{"compound": "NpCl₃", "space_group": "P6₃/m, hexagonal", "method": "PBEsol+U", "unit-cell volume (Z = 2) [Å³]": 199.8}
{"compound": "GaTeI", "space_group": "P-1, triclinic", "method": "r²SCAN+D3(BJ)", "volume of the unit cell (6 atoms) [Å³]": 213.2}
{"compound": "CdBe₄STe₄", "space_group": "Imm2, orthorhombic", "method": "PBEsol", "unit cell volume (20 atoms) [Å³]": 448.1}
{"compound": "C₈H₂₀Cu₂I₂N₄S₄", "space_group": "P-1, triclinic", "method": "rVV10", "conventional cell volume [Å³]": 487.3, "number of atoms in the cell": 40, "volume per atom [Å³]": 12.18}
{"compound": "Sc₂FeIn₄Sn₂", "space_group": "I4/mmm, tetragonal", "method": "HSE06", "cell volume [Å³]": 400.9, "number of formula units Z": 2, "volume per atom [Å³]": 22.27}
{"compound": "MgRuGa₂", "space_group": "Cmcm, orthorhombic", "method": "r2SCAN", "unit cell volume (16 atoms) [Å³]": 258.4}
{"compound": "KCuMnF₇", "space_group": "Imma, orthorhombic", "method": "r²SCAN+U", "volume of the conventional unit cell [Å³]": 562.0, "number of formula units Z": 4}
{"compound": "CaCu₂Si₂", "space_group": "I4/mmm, tetragonal", "method": "r2SCAN", "unit cell volume (10 atoms) [Å³]": 160.9}
{"compound": "Cu₄Sn", "space_group": "R-3m, rhombohedral", "method": "PET-OMat-S (machine-learned potential)", "conventional cell volume (hexagonal axes, Z = 3) [Å³]": 224.6}
{"compound": "SrCdCr₂O₈", "space_group": "I-4m2, tetragonal", "method": "r²SCAN+rVV10", "volume of the conventional unit cell [Å³]": 335.8, "number of atoms in the cell": 24}
{"compound": "Ag₃AsO₃", "space_group": "R3c, rhombohedral", "method": "WC", "volume of the conventional unit cell (hexagonal axes) [Å³]": 584.7, "number of atoms in the cell": 42}
{"compound": "YSc₂AlN₄", "space_group": "I-4m2, tetragonal", "method": "PBEsol", "volume of the unit cell [Å³]": 183.6, "number of formula units Z": 2}